Simulation summary

compound; symmetry; functional; occupation n_5d per La atom; centre of gravity of the occupied La 5d states with respect to the Fermi energy [eV]; occupation n_4f per La atom; centre of gravity of the occupied La 4f states with respect to the Fermi energy [eV]; occupation n_5d per Pt atom; centre of gravity of the occupied Pt 5d states with respect to the Fermi energy [eV]
La₂Pt₃AlSi₄; No. 115; r2SCAN meta-GGA; 2.3; -2.94; 0.2; -2.11; 8.9; -4.33